Computed values

Y4Si3H4Br4F10(0 0 1) surface in P-1 / DFT (r2SCAN) / surface energy: 0.01 J/m²
Ba2YPaO6 in C2/m / DFT (r2SCAN) / elastic constant (C46): 0.2 GPa
Zr3Cu3Al2 in P-62m / DFT (r2SCAN) / electrons per atom (filled shells, Zr 4d): 3.1 / band centre from the Fermi level (filled shells, Zr 4d): -1.46 eV / electrons per atom (filled shells, Cu 3d): 9.6 / band centre from the Fermi level (filled shells, Cu 3d): -3.27 eV / electrons per atom (filled shells, Al 3p): 2.5 / band centre from the Fermi level (filled shells, Al 3p): -2.39 eV
Sr4Cu2O7 in P2_1/c / DFT (r2SCAN) / bulk modulus: 106 GPa
SrPd2ZnGa in I-4m2 / DFT (PBEsol) / density of states within about 0.4 eV of the Fermi level: 0.438 states/eV per atom
Al2CrN3 in C2/m / PBE0 / largest spin moment on one atom: 2.569 μB
YScSi2O7 in C2 / DFT (r2SCAN) (remark: signs depend on the cell's orientation) / electrons' part of the Pockels coefficient (r32): 0.19 pm/V / electrons' part of the Pockels coefficient (r41): -0.29 pm/V / electrons' part of the Pockels coefficient (r43): 0.17 pm/V / electrons' part of the Pockels coefficient (r52): -0.28 pm/V / electrons' part of the Pockels coefficient (r63): -0.27 pm/V / electrons' part of the Pockels coefficient (r61): -0.09 pm/V
amorphous Ge44S56 / r²SCAN+rVV10 (remark: a learned potential made the glass) / electronic dielectric constant: 7.07 / static dielectric constant: 13.5
Nb5Al3 in I4/mcm / DFT (r2SCAN) / elastic constant (C11): 313 GPa / elastic constant (C12): 83.2 GPa / elastic constant (C13): 96.5 GPa / elastic constant (C33): 295 GPa / elastic constant (C44): 34.2 GPa / elastic constant (C66): 94.7 GPa
ZnRhCo2C in P4/mmm / PBEsol+DMFT / largest lasting moment of a d shell in the paramagnet: 0.503 μB / largest instantaneous moment of a d shell: 1.473 μB / mass enhancement of the quasiparticles: 2.144
Ba(Ru0.25Cr0.75)2As2 in I4/mmm, random solid solution / DFT (r2SCAN) / mixing energy: 30.0 meV/atom / interaction parameter: 0.399 eV per shared site / density: 6.18 g/cm³ / volume above Vegard's law: 0.0 %
Ni5RhGa2 in Pbam / DFT (r2SCAN) / formation energy: -0.28 eV per atom
Ca5Ga6O14 in Cmc21 / DFT (r2SCAN) / bulk modulus: 106 GPa
NbNiB2 in Pnma / DFT (r2SCAN) / rms displacement along one axis at 298 K (Nb): 0.049 Å / rms displacement along one axis at 298 K (Ni): 0.055 Å / rms displacement along one axis at 298 K (B): 0.062 Å
CaAg3Ge2 in Immm / DFT (r2SCAN) / wavelength (dip in reflectance): 720 nm / reflectance (dip in reflectance): 41 %
Y2Pt4CuSb3 in P-4m2 / DFT (r2SCAN) / states at the Fermi level per eV per atom of its element (Y 4d): 0.73 / states at the Fermi level per eV per atom of its element (Pt 5d): 0.28 / states at the Fermi level per eV per atom of its element (Cu 3d): 0.16 / states at the Fermi level per eV per atom of its element (Sb 5s): 0.038 / states at the Fermi level per eV per atom of its element (Sb 5p): 0.30
MgInCr4Se8 in F-43m / DFT (r2SCAN) / mean on site force constant (Mg): 89 N/m / mean on site force constant (In): 119 N/m / mean on site force constant (Cr): 147 N/m / mean on site force constant (Se): 118 N/m
Ti2CuAu in P4/mmm / DFT (r2SCAN) / formation energy: -0.27 eV per atom
ScPSe2S2 in P-1 / hybrid DFT (HSE06) / theoretical least direct gap: 2.05 eV / theoretical band gap with spin-orbit coupling: 1.96 eV
Nb4GaC2S in P-6m2 / DFT (r2SCAN) / electrons per atom (filled shells, C 2p): 3.2 / band centre from the Fermi level (filled shells, C 2p): -4.91 eV / electrons per atom (filled shells, S 3p): 4.5 / band centre from the Fermi level (filled shells, S 3p): -5.90 eV
Ba2CdBr6 in P2_1/c / r²SCAN+rVV10 / rms displacement at 298 K (Br, a): 0.160 Å / rms displacement at 298 K (Br, b): 0.148 Å / rms displacement at 298 K (Br, c): 0.144 Å
Ac2ReO6 in P21/c / DFT (r2SCAN) / formation energy: -2.90 eV per atom
amorphous Si93Al7 oxynitride with 61% N / r²SCAN+rVV10 (remark: a learned potential made the glass; this method failed its lab check; its conductivities tend to be low) / Allen-Feldman thermal conductivity at 300 K: 1.23 W/(m K) / thermal diffusivity at 300 K: 0.610 mm²/s
TiFeAl5 in P4/mmm / DFT (r2SCAN) (remark: The state that began with all its spins parallel has moments of quite other sizes, and lies 59 meV per spin above this order in r2SCAN, which is far less than in the model. So its spins don't follow the model, and none of these values can be relied on) / Neel temperature: 468 K / mean field temperature: 598 K / Curie Weiss temperature: -293 K / magnon bandwidth: 330 meV / fastest magnon speed: 140 km/s / slowest magnon speed: 110 km/s